Calculated properties

Formula & Functional & Valence band offset (film relative to the substrate) [eV] & Conduction band offset (film relative to the substrate) [eV] \\
\hline
tetragonal AlInP$_2$(100) [zincblende (110)]/tetragonal GeO$_2$(110) heterostructure & r2SCAN+rVV10 with HSE06 band edges & 2.19 & 0.632 \\
cubic CaF$_2$(111)/orthorhombic Ag$_2$SO$_4$(001) heterostructure & r2SCAN+rVV10 with HSE06 band edges & -3.01 & 3.32 \\